Computed values

Rb2AgU3Se8 (Cm) was studied in r2SCAN+rVV10, where its saturation magnetisation μ_0M_s equals 0.12 T and its degree of spin polarisation at the Fermi energy equals 100 %.

Within r2SCAN+U, cesium hexachlorouranate(IV) (Cs2UCl6) (#164) is found to have a saturation magnetisation μ_0M_s of 0.077 T.

Within r2SCAN+U, rhombohedral InNiO$_{3}$ (R3c) is found to have a saturation magnetisation μ_0M_s of 0.22 T and a degree of spin polarisation at the Fermi energy of 100 %.

Rb3Cd2CrCl9 (C2/m) was studied in r2SCAN+U+rVV10, where its saturation magnetisation μ_0M_s equals 0.12 T.

Within r2SCAN+U, tetragonal Ruddlesden–Popper La4310 is found to have a saturation magnetisation μ_0M_s of 0.23 T and a degree of spin polarisation at the Fermi energy of 100 %.

Cs2UW3O12 (P2/m) was studied in r2SCAN+U, where its saturation magnetisation μ_0M_s equals 0.039 T and its degree of spin polarisation at the Fermi energy equals 99 %.

CeP6N12H4 (Fmm2) was studied in r²SCAN, where its saturation magnetisation μ_0M_s equals 0.094 T and its degree of spin polarisation at the Fermi energy equals 71 %.

Within r²SCAN, Y2Si (Pnma) is found to have a saturation magnetisation μ_0M_s of 0.28 T and a degree of spin polarisation at the Fermi energy of -6 %.

Within r2SCAN+U, triclinic TiCr$_{7}$O$_{12}$ (P1) is found to have a saturation magnetisation μ_0M_s of 0.12 T.

TlCu4F7 (Immm) was studied in r2SCAN+U, where its saturation magnetisation μ_0M_s equals 0.15 T and its degree of spin polarisation at the Fermi energy equals -100 %.

Within r²SCAN, tetragonal GaRhTi$_{2}$ (P4/mmm) is found to have a saturation magnetisation μ_0M_s of 0.27 T and a degree of spin polarisation at the Fermi energy of 13 %.

trigonal Cu$_{7}$Ni$_{2}$ (P$\bar{3}$1m) was studied in r²SCAN, where its saturation magnetisation μ_0M_s equals 0.022 T and its degree of spin polarisation at the Fermi energy equals -14 %.

rhombohedral RhMgF$_{6}$ (R$\bar{3}$) was studied in r²SCAN, where its saturation magnetisation μ_0M_s equals 0.12 T.

AgRhF6 (Fm-3m) was studied in r²SCAN, where its saturation magnetisation μ_0M_s equals 0.16 T.

La2Co5AlB2 (P4/mbm) was studied in r²SCAN, where its saturation magnetisation μ_0M_s equals 0.059 T and its degree of spin polarisation at the Fermi energy equals 8 %.

tetragonal MnCu$_{2}$Rb$_{2}$S$_{4}$ (P4$_{2}$/mcm) was studied in r²SCAN, where its saturation magnetisation μ_0M_s equals 0.17 T and its degree of spin polarisation at the Fermi energy equals 100 %.

Within r²SCAN, tetragonal Pt$_{5}$NiFe$_{4}$ (P4/mmm) is found to have a saturation magnetisation μ_0M_s of 1.31 T and a degree of spin polarisation at the Fermi energy of -64 %.

Within r²SCAN, tetragonal CaSr$_{2}$ (I4/mmm) is found to have a saturation magnetisation μ_0M_s of 0.041 T and a degree of spin polarisation at the Fermi energy of -17 %.

Within r2SCAN+U, Rb2NaUCl6 (P21/c) is found to have a saturation magnetisation μ_0M_s of 0.11 T.

Within r²SCAN, rhombohedral Sc$_{6}$AsO$_{12}$ (R$\bar{3}$) is found to have a saturation magnetisation μ_0M_s of 0.056 T and a degree of spin polarisation at the Fermi energy of -98 %.

Within r²SCAN, tetragonal BiPdTi (I4/mmm) is found to have a saturation magnetisation μ_0M_s of 0.21 T and a degree of spin polarisation at the Fermi energy of 27 %.

trigonal EuRb$_{2}$F$_{6}$ (P$\bar{3}$m1) was studied in r²SCAN, where its saturation magnetisation μ_0M_s equals 0.36 T.

trigonal VBaTlF$_{6}$ (P3m1) was studied in r2SCAN+U, where its saturation magnetisation μ_0M_s equals 0.17 T.

monoclinic Pt$_{3}$Ni$_{7}$ (C2/m) was studied in r²SCAN, where its saturation magnetisation μ_0M_s equals 0.66 T and its degree of spin polarisation at the Fermi energy equals -75 %.

KNaPuSe3 (P21/m) was studied in r2SCAN+rVV10, where its saturation magnetisation μ_0M_s equals 0.28 T.

tetragonal BiNi$_{2}$ZrSc$_{4}$ (I4/mcm) was studied in r²SCAN, where its saturation magnetisation μ_0M_s equals 0.024 T and its degree of spin polarisation at the Fermi energy equals -20 %.

tetragonal EuBiP$_{2}$O$_{8}$ (I$\bar{4}$m2) was studied in r²SCAN, where its saturation magnetisation μ_0M_s equals 0.45 T.

Within r²SCAN, tetragonal Ni$_{2}$MnV (P4/mmm) is found to have a saturation magnetisation μ_0M_s of 0.46 T and a degree of spin polarisation at the Fermi energy of -84 %.

Within r²SCAN, Sc6Ni2Ru (Immm) is found to have a saturation magnetisation μ_0M_s of 0.040 T and a degree of spin polarisation at the Fermi energy of -5 %.

Within r²SCAN, CsGdW2O8 (P-3m1) is found to have a saturation magnetisation μ_0M_s of 0.31 T.

Within r²SCAN, GdAl3(BO3)4 (R32) is found to have a saturation magnetisation μ_0M_s of 0.45 T.

Within r2SCAN+U, triclinic Cr$_{2}$Mg$_{2}$O$_{7}$ (P$\bar{1}$) is found to have a saturation magnetisation μ_0M_s of 0.18 T.